{"compound": "SrB2S4", "space_group": "P21/c", "method": "r2SCAN", "highest LO frequency of the IR-active modes [1/cm]": 791}
{"compound": "Bi2O5Ti", "space_group": "Cmc21", "method": "r2SCAN", "highest LO frequency of the IR-active modes [1/cm]": 872}
{"compound": "Pr2S5Th", "space_group": "Pnma", "method": "r2SCAN", "highest LO frequency of the IR-active modes [1/cm]": 342}
{"compound": "AgBaTbTe3", "space_group": "Cmcm", "method": "r²SCAN and r²SCAN+rVV10", "highest LO frequency of the IR-active modes [1/cm]": 157}
{"compound": "Li2UBr6", "space_group": "P-31c", "method": "r²SCAN+rVV10 and PBEsol+U", "highest LO frequency of the IR-active modes [1/cm]": 277}
{"compound": "CaMn2F6", "space_group": "P42/mnm", "method": "r²SCAN+U and HSE06", "highest LO frequency of the IR-active modes [1/cm]": 501}
{"compound": "CdNaSb", "space_group": "Pnma", "method": "r²SCAN and r²SCAN+rVV10", "highest LO frequency of the IR-active modes [1/cm]": 170}
{"compound": "szmikite (MnSO4·H2O)", "method": "r²SCAN+U and HSE06", "highest LO frequency of the IR-active modes [1/cm]": 3426}
{"compound": "LuO2Rb", "space_group": "R-3m", "method": "r2SCAN", "highest LO frequency of the IR-active modes [1/cm]": 501}
{"compound": "C4H4Li2O6", "space_group": "Cc", "method": "r²SCAN and r²SCAN+rVV10", "highest LO frequency of the IR-active modes [1/cm]": 3181}
{"compound": "Ca2YSbO6", "space_group": "R3", "method": "r2SCAN", "highest LO frequency of the IR-active modes [1/cm]": 728}
{"compound": "As2Mg2O8Sr", "space_group": "P-1", "method": "r2SCAN", "highest LO frequency of the IR-active modes [1/cm]": 925}